Formula  Space group  System  Method  Result
NiWxMo1−xO4 (x = 0.5)  P2/c  randomly substituted solid solution  r2SCAN+U  average sphere-integrated spin moment magnitude per Ni atom 1.69 μ_B
Mn3.75V1.25SiB2  I4/mcm  randomly substituted solid solution  DFT (r2SCAN)  average sphere-integrated spin moment magnitude per Mn atom 2.10 μ_B; average sphere-integrated spin moment magnitude per V atom 0.37 μ_B; average sphere-integrated spin moment magnitude per Si atom 0.10 μ_B; average sphere-integrated spin moment magnitude per B atom 0.11 μ_B
NixMn1−xWO4 (x = 0.25)  P2/c  randomly substituted solid solution  r2SCAN+U  average sphere-integrated spin moment magnitude per Mn atom 4.16 μ_B; average sphere-integrated spin moment magnitude per Ni atom 1.72 μ_B